DFT results

| Formula | Space group | Functional | Remark | Result |
|---|---|---|---|---|
| ScGaTa<sub>2</sub>O<sub>8</sub> | Cm | revPBE | - | volume of the conventional unit cell 320.7 Å³; number of atoms in the cell 24 |
| anatase-type zirconium(IV) oxide | - | SevenNet-0+D3(BJ) (machine-learned potential) | - | cell volume V (12 atoms) 176.6 Å³ |
| carobbiite (potassium fluoride) | - | r2SCAN+rVV10 | - | unit-cell volume (Z = 4) 147.2 Å³; volume per atom 18.40 Å³ |
| CuAl<sub>5</sub> | P-62m | MS1 | - | cell volume 92.80 Å³; number of atoms in the cell 6 |
| RuPtAgAl | P-43m | PET-OMat-S (machine-learned potential) | - | cell volume V (Z = 4) 242.7 Å³ |
| RuCo<sub>3</sub>Ni<sub>4</sub>Ge<sub>4</sub> | P3m1 | MACE-MPA-0 (machine-learned potential) | - | unit cell volume (12 atoms) 144.6 Å³ |
| PrNi<sub>5</sub> | P6/mmm | r2SCAN | - | unit cell volume 82.92 Å³; number of formula units Z 1 |
| Mn<sub>3</sub>Pt<sub>4</sub>Ni<sub>4</sub> | Immm | PBEsol | not the ground state | unit cell volume 279.5 Å³; number of atoms in the cell 22 |
| TlVN<sub>2</sub> | Fd-3m | r2SCAN | - | unit-cell volume 555.8 Å³; number of formula units Z 8 |
| luberoite (Pt<sub>5</sub>Se<sub>4</sub>) | - | RPBE | - | cell volume V (Z = 2) 353.2 Å³ |
| PtNi<sub>3</sub>In<sub>4</sub> | R3 | PBE | - | volume of the conventional unit cell (hexagonal axes, Z = 3) 404.2 Å³; volume per atom 16.84 Å³ |
| Li3AgPb4Te4F4 | I-42m | PBEsol | - | cell volume V (Z = 2) 686.1 Å³ |
| AlRhO<sub>3</sub> | C2/m | r2SCAN | - | volume of the conventional unit cell (20 atoms) 211.0 Å³; volume per atom 10.55 Å³ |
| Ac<sub>2</sub>PtBiSb | P-6m2 | r2SCAN+D4 | - | conventional cell volume (Z = 1) 161.7 Å³ |
| ScMgNi<sub>5</sub> | P1 | r2SCAN | - | unit cell volume 267.3 Å³; number of formula units Z 3; volume per atom 12.73 Å³ |
| Ga<sub>5</sub>Sb<sub>3</sub>S | P6<sub>3</sub>/mcm | PBEsol | - | unit cell volume (Z = 2) 386.7 Å³ |
| Ta2AlC | R3m | PBEsol | - | unit-cell volume (hexagonal axes) 169.4 Å³; number of atoms in the cell 12; volume per atom 14.12 Å³ |
| Y<sub>2</sub>MgC<sub>2</sub> | I4/mmm | r2SCAN | - | cell volume V (10 atoms) 180.0 Å³; volume per atom 18.00 Å³ |
| Lu<sub>2</sub>ReO<sub>4</sub>F<sub>5</sub> | C2/c | r2SCAN | - | unit cell volume (Z = 8) 1567 Å³; volume per atom 16.32 Å³ |
| Ca<sub>2</sub>HgI<sub>4</sub> | R-3m | optB86b-vdW | - | unit-cell volume (hexagonal axes, Z = 3) 850.4 Å³; volume per atom 40.50 Å³ |
| rock-salt lanthanum monoselenide | Fm-3m | HSEsol | - | conventional cell volume (Z = 4) 218.5 Å³; volume per atom 27.31 Å³ |
| W<sub>3</sub>SnS<sub>8</sub> | Imm2 | rev-vdW-DF2 | - | cell volume V 464.7 Å³; number of formula units Z 2 |
| Ge3Bi2Te6 | R3m | rev-vdW-DF2 | - | unit cell volume (hexagonal axes) 1013 Å³; number of atoms in the cell 33; volume per atom 30.69 Å³ |
| Hf2Ag | Fmmm | PBEsol | - | cell volume V (Z = 4) 237.9 Å³ |